- Ga2ZnFeSr in P4/mmm: DFT-r2SCAN absorption cross section per unit volume of a small sphere in water from 400 to 700 nm 12 μm²/μm³, absorption cross section per unit volume of a small sphere in water from 700 to 1350 nm 3.3 μm²/μm³